{"formula": "BaPtSi3", "sg": "I4mm", "case": "(100) surface, 4.4 Å film", "xc": "PBEsol", "work function [eV]": 3.55}
{"formula": "monoclinic La2Cr2B3", "sg": "C2/m", "xc": "r2SCAN", "formation energy [eV/atom]": -0.26}